formula & symmetry & method & result \\
\hline
Ta$_2$W$_2$Cu & I4/mmm & DFT-r2SCAN & volume of the unit cell 159.3 Å³; number of formula units Z 2 \\
Hf$_3$NbC$_4$ & Pm-3m & DFT-r2SCAN & volume of the unit cell 97.06 Å³; number of formula units Z 1 \\
BaRuAs & P4/nmm & OFR2 & volume of the unit cell (6 atoms) 169.2 Å³; volume per atom 28.21 Å³ \\
In$_3$GaN$_4$ & P6$_3$mc & DFT-PBE & volume of the unit cell 237.2 Å³; number of formula units Z 2; volume per atom 14.83 Å³ \\
GeSi$_4$C & P3m1 & DFT (LDA) & volume of the unit cell (Z = 2) 190.8 Å³; volume per atom 15.90 Å³ \\
RbHS & I4mm & SCAN & volume of the unit cell 170.8 Å³; number of atoms in the cell 6; volume per atom 28.46 Å³ \\
K$_2$NaAlAs$_2$ & Ibam & r2SCAN+rVV10 & volume of the unit cell 638.4 Å³; number of atoms in the cell 24 \\
Au$_2$SiS$_3$ & Cc & vdW-DF3-opt1 & volume of the unit cell (24 atoms) 495.2 Å³ \\
PbCuF4 & C2/m & DFT-PBEsol & volume of the unit cell 182.1 Å³; number of atoms in the cell 12 \\
Ta$_6$C$_5$ & P3$_1$12 & DFT-r2SCAN & volume of the unit cell 395.7 Å³; number of atoms in the cell 33 \\
Zr$_{27}$Ti$_{26}$GeC$_{54}$ & P-1 & DFT-r2SCAN & volume of the unit cell (108 atoms) 1256 Å³ \\
AgZrS$_2$ & R3m & DFT-PBE & volume of the unit cell (hexagonal axes) 235.5 Å³; number of formula units Z 3 \\
Bi$_2$Sb$_2$Se$_3$Te$_3$ & Cm & PBE+D3(BJ) & volume of the unit cell (20 atoms) 596.7 Å³ \\
WMoSe4 & Pmma & PET-MAD-S 1.6+D3(BJ) (machine-learned potential) & volume of the unit cell 250.1 Å³; number of formula units Z 2 \\
NdB$_4$ & P4/mbm & r2SCAN+rVV10 & volume of the unit cell 214.8 Å³; number of atoms in the cell 20 \\
Zn$_2$Ga$_3$Ge$_5$ & I4/mmm & DFT-r2SCAN & volume of the unit cell (Z = 2) 402.6 Å³ \\
MgZr2Ti & P4/mmm & MACE-MPA-0 (machine-learned potential) & volume of the unit cell 86.10 Å³; number of formula units Z 1 \\
tetragonal BaCu$_2$S$_2$ & - & PET-MAD-S 1.6 (machine-learned potential) & volume of the unit cell 190.1 Å³; number of formula units Z 2; volume per atom 19.01 Å³ \\
Ba2ScAlTe4Se & Cmc21 & r2SCAN+rVV10 & volume of the unit cell 1211 Å³; number of formula units Z 4; volume per atom 33.64 Å³ \\
CuPt-ordered GaAlAs2 & R3m & GFN1-xTB (tight binding) & volume of the unit cell (hexagonal axes) 273.8 Å³; number of formula units Z 3 \\
tetragonal Ga4Ti2Tb & I4/mmm & DFT-PBEsol & volume of the unit cell (14 atoms) 240.5 Å³ \\
Hf$_2$SnS$_4$Se$_2$ & P3m1 & MACE-MPA-0+D3(BJ) (machine-learned potential) & volume of the unit cell 205.5 Å³; number of formula units Z 1; volume per atom 22.83 Å³ \\
NaZrRuH$_6$ & F-43m & DFT-r2SCAN & volume of the unit cell 308.5 Å³; number of atoms in the cell 36 \\
Be$_2$SnZn$_2$Se$_5$ & Imm2 & optB88-vdW & volume of the unit cell (20 atoms) 453.1 Å³ \\